crystal, symmetry, functional, result
hexagonal Sc₂Mn₃Ni, "P6₃/mmc, No. 194", DFT (r2SCAN), worst-axis resistivity scaling figure of merit ρ_0 × λ 19.6 ×10⁻¹⁶ Ω m²; current spin polarisation P 23 %
hexagonal La₂Pd₃Al, "P6₃/mmc, No. 194", DFT (r2SCAN), worst-axis resistivity scaling figure of merit ρ_0 × λ 23.6 ×10⁻¹⁶ Ω m²
orthorhombic Ta₅Ru₆Zn, "Cmmm, No. 65", DFT (r2SCAN), worst-axis resistivity scaling figure of merit ρ_0 × λ 16.3 ×10⁻¹⁶ Ω m²
L10 CrPt, -, DFT (r2SCAN), worst-axis resistivity scaling figure of merit ρ_0 × λ 10.8 ×10⁻¹⁶ Ω m²